When bulk Ag<sub>5</sub>Zn<sub>8</sub> is calculated with DFT-r2SCAN, the volume change on formation from the elements is -0.829 %, the formation energy (E<sub>form</sub>) is -44.6 kJ/mol, the decomposition energy (compound minus competing phases) is -14 kJ/mol, the elastic modulus is 151 GPa, the K is 104 GPa and the isotropic shear modulus G is 60 GPa.
When TaRh<sub>5</sub>In<sub>4</sub> (#123) is calculated with DFT-r2SCAN, the distance to the convex hull is 29 meV per atom, the E<sub>coh</sub> is 4.98 eV per atom, the density of states at the Fermi energy is 0.50 per eV per atom, the γ<sub>band</sub> is 11.9 mJ/(mol K²), the density ρ is 11.72 g/cm3 and the ΔE<sub>f</sub> with SOC is -0.511 eV per atom.
We ran r2SCAN, harmonic, at constant volume on ordered TbNi3In0.5Al4.5 (No. 191) (element: In) and found that its harmonic heat capacity C<sub>V</sub> at 298 K (r2SCAN) is 201.6 J/(mol K).
We ran DFT-r2SCAN on Ag<sub>2</sub>SiP<sub>2</sub> (#122) and found that its S<sub>vib</sub>(50 K) is 29.5 J/(mol K), its S<sub>vib</sub>(100 K) is 66.5 J/(mol K), its S<sub>vib</sub>(200 K) is 124.0 J/(mol K), its S<sub>vib</sub>(298 K) is 165.5 J/(mol K), its S<sub>vib</sub>(600 K) is 247.0 J/(mol K) and its S<sub>vib</sub>(1000 K) is 309.5 J/(mol K).